First-principles data

Within DFT (r2SCAN), Ag<sub>5</sub>Cu [P4/mmm, tetragonal] is found to have a crystallographic density D<sub>x</sub> of 10.2 g/cm3.

Within DFT (r2SCAN), Fe<sub>2</sub>BaSi<sub>2</sub> [I4/mmm, tetragonal] is found to have an electronic density of states at the Fermi level N(E<sub>F</sub>) of 0.36 per eV per atom.

Within r2SCAN+rVV10, VCoTe2 [#64] is found to have a Fermi-level DOS including spin-orbit effects of 0.37 per eV per atom.

Within derived from the RPA on the volume (on r2SCAN's orbitals), AlHg<sub>2</sub>AgTe<sub>4</sub> [I-42m, tetragonal] is found to have a density (RPA) of 6.67 g/cm3.

Within DFT (r2SCAN), Fe<sub>4</sub>CaP<sub>12</sub> [Im-3, cubic] is found to have an absorption cross section per particle volume (C<sub>abs</sub>/V) for a small sphere immersed in water, 400 to 700 nm of 3.8 μm²/μm³ and an absorption cross section per particle volume (C<sub>abs</sub>/V) for a small sphere immersed in water, 700 to 1350 nm of 2.2 μm²/μm³.

Within r2SCAN+rVV10, C<sub>18</sub>H<sub>38</sub>Cl<sub>4</sub>CrO<sub>4</sub>Zn<sub>2</sub> [P-1, triclinic] is found to have a mean atomic volume of 9.2 Å^3/atom.

CdZn3Se4 [Amm2] was studied in r2SCAN with spin–orbit coupling, where its Seebeck coefficient along a at zero doping and T = 900 K equals -514 uV/K, its Seebeck coefficient S<sub>b</sub> of the undoped material at 900 K equals -632 uV/K and its S<sub>c</sub> (undoped, 900 K) equals -586 uV/K.

YClF2 [Cmcm] was studied in HSE06+D3, where its calculated band gap equals 6.65 eV.

Within DFT (r2SCAN), Ti12Ir2PtSi [Fm-3] is found to have a crystallographic density D<sub>x</sub> of 7.82 g/cm3, an E<sub>compound</sub> − E<sub>competing</sub> phases of 13 meV per atom, a crystal binding energy relative to isolated atoms of 5.65 eV atom⁻¹ and a DOS at E<sub>F</sub> of 0.90 per eV per atom.

Gd<sub>2</sub>RbF<sub>7</sub> [Cmmm, orthorhombic] was studied in DFT (r2SCAN), where its rate of change of the band gap with pressure equals 29.1 meV/GPa, its calculated change in band gap per unit volumetric strain equals -1.56 eV, its calculated volume deformation potential of the minimum direct band gap equals -1.59 eV, its logarithmic volume derivative of the magnetic moment equals 0.01 and its bulk modulus (K) equals 53.7 GPa.

Within r2SCAN+rVV10, Mo<sub>4</sub>SSe<sub>3</sub>Te<sub>4</sub> [Cm, monoclinic] (pressurized to 8 GPa) is found to have a length of lattice vector a of 26.12 angstrom, a cell length b of 3.321 angstrom, a unit-cell edge length c of 5.742 angstrom, a crystallographic density D<sub>x</sub> of 7.948 g/cm3, a mean distance to the closest neighbouring atom of 2.533 angstrom and a d<sub>min</sub>(S–first shell) of 2.384 angstrom.

Within optB86b-vdW, Ba13O12 [Immm] is found to have a ΔE<sub>f</sub> of -2.62 eV atom⁻¹.